We ran PBEsol on L12 VIr3 and found that its mean coefficient of linear thermal expansion at T = 300 K is 6.551 ppm/K, its mode-averaged Grüneisen parameter at T = 300 K is 2.408, its heat capacity at 300 K under constant pressure is 97.36 J/(mol K) and its standard entropy at 298.15 K is 130.36 J/(mol K).